| crystal | symmetry | functional | remark | result | lab value |
|---|---|---|---|---|---|
| CdBeS2 | I-42d, no. 122 | DFT (r2SCAN) | - | energy above the ground-state hull 36 meV per atom; cohesive energy 3.67 eV/atom; density 4.04 g/cc | - |
| C10H12N2O3S | P-1, no. 2 | r2SCAN+rVV10 | - | energy above the ground-state hull 211 meV per atom; cohesive energy 4.76 eV/atom; density 1.56 g/cc | - |
| BaCaBiAmO6 | P-1, no. 2 | DFT (r2SCAN) | - | energy above the ground-state hull 62 meV per atom; cohesive energy 5.08 eV/atom; density 7.62 g/cc; formation energy with SOC -2.515 eV/atom | - |
| Na2ThUN4 | P2/m, no. 10 | DFT (r2SCAN) | - | energy above the ground-state hull 0.0 meV per atom; cohesive energy 5.33 eV/atom; density 7.54 g/cc; formation energy with SOC -1.268 eV/atom | - |
| Sr3TeO6 | P-1, no. 2 | DFT (r2SCAN) | - | energy above the ground-state hull 0.0 meV per atom; cohesive energy 5.03 eV/atom; density 5.59 g/cc; formation energy with SOC -2.551 eV/atom | - |
| K2Cu3RuF12 | R-3m, no. 166 | r2SCAN+U | - | energy above the ground-state hull 41 meV per atom; density 3.59 g/cc | - |
| AgPdCl6 | C2/c, no. 15 | r2SCAN+rVV10 | - | energy above the ground-state hull 0.0 meV per atom; cohesive energy 2.52 eV/atom; density 3.73 g/cc | - |
| YCuSe2 | P21/c, no. 14 | DFT (r2SCAN) | - | energy above the ground-state hull 15 meV per atom; cohesive energy 4.69 eV/atom; density 6.09 g/cc | YCuSe2 (trigonal, P-3): density 5.57 g/cm³ (X-ray) |
| BiAl2SbO8 | Cmmm, no. 65 | DFT (r2SCAN) | - | energy above the ground-state hull 69 meV per atom; cohesive energy 4.96 eV/atom; density 6.66 g/cc; formation energy with SOC -2.027 eV/atom | - |
| Ga2(SO4)(TeO3)(OH)2 | P21/m, no. 11 | r2SCAN+rVV10 | - | energy above the ground-state hull 0.0 meV per atom; cohesive energy 4.38 eV/atom; density 4.39 g/cc; formation energy with SOC -1.575 eV/atom | - |
| Ca3BiO3Cl3 | Pnma, no. 62 | DFT (r2SCAN) | - | energy above the ground-state hull 0.0 meV per atom; cohesive energy 4.70 eV/atom; density 4.03 g/cc; formation energy with SOC -2.568 eV/atom | - |
| RbLi2P | Pmmn, no. 59 | DFT (r2SCAN) | - | energy above the ground-state hull 0.0 meV per atom; cohesive energy 2.47 eV/atom; density 2.32 g/cc | - |
| SrPrCuTe3 | Cmcm, no. 63 | r2SCAN+rVV10 | 4f levels left out | energy above the ground-state hull 26 meV per atom; density 6.02 g/cc; formation energy with SOC -1.401 eV/atom | - |
| NaTl2PuI6 | R3, no. 146 | r2SCAN+rVV10 | - | energy above the ground-state hull 26 meV per atom; cohesive energy 2.95 eV/atom; density 5.59 g/cc; formation energy with SOC -1.069 eV/atom | - |
| CsPbHgBr3 | C2/m, no. 12 | r2SCAN+rVV10 | - | energy above the ground-state hull 97 meV per atom; cohesive energy 2.66 eV/atom; density 6.00 g/cc; formation energy with SOC -1.088 eV/atom | - |
| Tl9ScTe6 | I4/m | r2SCAN+rVV10 | - | energy above the ground-state hull 2 meV per atom; cohesive energy 3.05 eV/atom; density 8.67 g/cc; formation energy with SOC -0.466 eV/atom | - |
| Hg3GeTe2F6 | P-3m1, no. 164 | r2SCAN+rVV10 | - | energy above the ground-state hull 47 meV per atom; cohesive energy 3.05 eV/atom; density 7.32 g/cc; formation energy with SOC -1.667 eV/atom | - |
| C7H19Cl2CuN3 | P-1, no. 2 | r2SCAN+rVV10 | - | energy above the ground-state hull 120 meV per atom; cohesive energy 4.01 eV/atom; density 1.70 g/cc | - |
| Li2SrPbO4 | I-42m, no. 121 | DFT (r2SCAN) | - | energy above the ground-state hull 27 meV per atom; cohesive energy 4.34 eV/atom; density 5.88 g/cc; formation energy with SOC -1.924 eV/atom | - |
| SrPu(PO4)2 | C2/m, no. 12 | DFT (r2SCAN) | - | energy above the ground-state hull 10 meV per atom; cohesive energy 5.85 eV/atom; density 5.08 g/cc; formation energy with SOC -2.988 eV/atom | - |
| CsGeB3O7 | Pna21, no. 33 | DFT (r2SCAN) | - | energy above the ground-state hull 0.0 meV per atom; cohesive energy 5.99 eV/atom; density 3.51 g/cc | - |
| Ba3CaCo2O8 | P-3m1, no. 164 | r2SCAN+U | - | energy above the ground-state hull 33 meV per atom; density 5.10 g/cc | - |
| C24H32N8O6S2 | P-1, no. 2 | r2SCAN+rVV10 | - | energy above the ground-state hull 246 meV per atom; cohesive energy 4.65 eV/atom; density 1.45 g/cc | - |
| SrTh(CN2)3 | R3 | DFT (r2SCAN) | - | energy above the ground-state hull 50 meV per atom; cohesive energy 6.19 eV/atom; density 3.51 g/cc; formation energy with SOC -0.804 eV/atom | - |